Calculations on antiperovskite Co₄N ((111) plane strained biaxially by -3%) with PBEsol yield a lowest optical phonon at the zone centre (negative if imaginary) of 83.65 cm⁻¹. With r2SCAN, we obtain for Pt3Pd (space group I4/mmm) (+3% biaxial strain in the (001) plane, other dimensions held) a lowest optical phonon at the zone centre (negative if imaginary) of 88.73 cm⁻¹. Calculations on CuCrSe2 (space group R3m) (at 5 GPa) with MACE-MPA-0 (machine-learned potential) yield a lowest optical phonon at the zone centre (negative if imaginary) of 80.61 cm⁻¹. With r2SCAN, we obtain for Sc₃YO (space group Pm-3m) (under an applied pressure of 0.5 GPa) a lowest optical phonon at the zone centre (negative if imaginary) of 171.9 cm⁻¹. Calculations on Lu3YO6 (space group P3m1) with PBEsol yield a lowest optical phonon at the zone centre (negative if imaginary) of 62.03 cm⁻¹. With SevenNet-0 (machine-learned potential), we obtain for Sb₄O₄TeS (space group Cmmm) a lowest optical phonon at the zone centre (negative if imaginary) of -135.1 cm⁻¹. With PBEsol, we obtain for RbIrS2 (space group P-3m1) a lowest optical phonon at the zone centre (negative if imaginary) of 69.82 cm⁻¹, a mean electronic relative permittivity of 8.911 and a long-wavelength refractive index (mean over directions) of 2.985. With r2SCAN+D3(BJ), we obtain for AgAlP₂Se₅S (space group P1) a lowest optical phonon at the zone centre (negative if imaginary) of 39.54 cm⁻¹.